Calculated properties

crystal, theory, cell volume (54 atoms) [Å³]
eta6-Sn4Cu5, r2SCAN+rVV10, 929.9